- La2Al2O2Se3S (space group Pmc21, #26): r²SCAN+D3(BJ) unit cell volume 386.4 Å³, number of formula units Z 2
- BaGeO2(SO4) (space group P-1, #2): DFT (r2SCAN) unit cell volume (Z = 8) 1066 Å³
- CoAl5 (space group Pmmm, #47): PET-OMat-S (machine-learned potential) unit cell volume 87.90 Å³, number of atoms in the cell 6
- SnSe2O6 (space group P21/c, #14): DFT-PBEsol unit cell volume 271.0 Å³, number of formula units Z 2